Simulation summary

PBE+D4 predicts that GaAl3N4 (space group P-4m2) (+3% uniaxial strain along [001]) has a V/N of 10.8 Å³/atom. r2SCAN meta-GGA predicts that Cu2La3S2 (space group #166) has a formation enthalpy of -1.44 eV atom⁻¹. r2SCAN meta-GGA predicts that B1 BaS has a computed energy gap of 2.53 eV. Experiment gives BaS (Fm-3m) a band gap of 4.0 eV. r2SCAN meta-GGA gives Sn2Hf5N4 (space group #164) a calculated density of 11.68 g cm⁻³, a cohesive energy of 6.59 eV atom⁻¹ and a total density of states (TDOS) at EF of 0.437 per eV per atom. r2SCAN meta-GGA gives Rh4Ru2Sc2C (space group #139) a spectrally averaged (700–1350 nm) volume-normalised absorption of a small nanosphere in water of 4.9 μm² per μm³ and a spectrally averaged (400–700 nm) volume-normalised absorption of a small nanosphere in water of 12.6 μm² per μm³. r2SCAN meta-GGA predicts that ordered SnSe0.5S1.5 (space group #166) has a magnetization M of 0.00 Bohr magnetons per atom. PBEsol+DMFT at 600 K with a fixed double counting, paramagnetic predicts that Au2TiIn (space group Fm-3m) (double counting: fixed, kelvin: 600) has a gap in the paramagnetic DMFT spectral function of 0.0 eV, a m*/m_band (DMFT) of 1.3, a γ_DMFT per f.u. of 6.0 mJ/(mol K²), a largest dynamically screened local magnetic moment along a single axis in the paramagnetic phase (DMFT) of 0.3 Bohr magnetons and a max. local √⟨m_z²⟩ (DMFT) of 1.68 Bohr magnetons. DFT (PBE) gives a neutral vacancy on the mercury sublattice (site 2 of 3) in Zn2Hg3MgS6 (space group #156) (calculated in a cell of 36 atoms) (remark: doubtful: the moment doesn't fit the electron count, so bands are partly filled on this k-mesh) a net magnetic moment of the simulation cell (spin only) of 0.907 Bohr magnetons and a maximum spin magnetic moment on a single atom of 0.127 Bohr magnetons. r2SCAN meta-GGA gives CuPt-ordered InGaP2 (space group R3m) a computed lowest direct bandgap of 1.125 eV. In the lab, it shows a band gap of 1.8 eV (CuPt-ordered, 298 K, approximate, spontaneously ordered sample). r²SCAN+rVV10 gives NbTaRb2Se6 (space group #8) a calculated density of 5.38 g cm⁻³, a cohesive energy of 4.43 eV atom⁻¹ and a total density of states (TDOS) at EF of 0.074 per eV per atom. SCAN predicts that zinc-blende ZnO (under 8 GPa pressure) has a computed energy gap of 1.15 eV. In experiments on ZnO (zinc blende, F-43m) at ambient pressure, the band gap is 3.27 eV. r2SCAN meta-GGA predicts that Ba3Ni4P4H2 (space group I4/mmm) has a formation enthalpy of -0.81 eV atom⁻¹. a learned potential, on slabs that it relaxed and DFT didn't predicts that MgSrF4 (space group #36) has an average surface energy of the equilibrium crystal shape from slabs relaxed with a machine-learned potential rather than DFT of 0.74 J m-2, a Wulff area fraction of the main facet family from slabs relaxed with a machine-learning potential but not with DFT of 34 %, a flatness of the equilibrium crystal shape from slabs relaxed with a machine-learning potential rather than DFT of 1.48, an equilibrium morphology elongation (slabs optimised with an ML potential, not with DFT) of 1.29 and an ECS sphericity from MLFF-relaxed slabs without DFT relaxation of 0.88. DFT (PBEsol) gives InTi4MgC2 (space group #187) an electron-phonon resistivity at 300 K of 18.3 μΩ-cm. r²SCAN+U gives FeSr3O5 (space group #71) a calculated density of 5.15 g cm⁻³, an energy relative to the most stable decomposition products of 87 meV atom⁻¹ and a total density of states (TDOS) at EF of 0.30 per eV per atom. strained cells' stresses (r²SCAN) gives BaPb3Ti4O12 (space group I4mm) (temperature: 300, bands: hse06, carriers: holes, doping: 19) a longitudinal modulus M passed to AMSET of 135 GPa. r2SCAN meta-GGA gives TaHfLuO6 (space group #44) a magnetization M of 0.00 Bohr magnetons per atom. PET-OMAD-S (machine-learned potential) gives PtAu (space group P4/mmm) a lowest q = 0 optical phonon frequency ν_opt (minus sign if imaginary) of 107.3 cm^-1. r²SCAN+rVV10 predicts that KCaBi (space group Pnma) has a shear modulus μ of 13 GPa and an E of 34 GPa. HSE06 hybrid DFT gives ZnNaBN2 (space group #119) a formation enthalpy of -0.32 eV atom⁻¹. PBE+D3(BJ) gives W4S3Se5 (space group Cm) (+1.5% biaxial strain in the (100) plane) a V/N of 19.4 Å³/atom. r2SCAN meta-GGA predicts that Al4CuEu2Ge2 (space group #139) has a largest local moment of 6.89 Bohr magnetons, a net magnetization of 0.00 T, a Fermi-level spin polarization magnitude of 0.0 % and an energy of the lowest non-ferromagnetic order relative to the ferromagnetic state of -8 meV per magnetic atom. a fit to the RPA's screening (on r²SCAN's bands) predicts that wurtzite ZnS (space group #186) has a range-separation parameter μ of 1.29 Å⁻¹. r2SCAN meta-GGA predicts that CaZnIn (space group P-62m) has a calculated density of 5.19 g cm⁻³, a cohesive energy of 2.40 eV atom⁻¹ and a total density of states (TDOS) at EF of 0.45 per eV per atom.